Calculated properties

DFT-r2SCAN gives K2Zn2Si8O19 (C2) a VB1–VB2 splitting of 0.01 eV.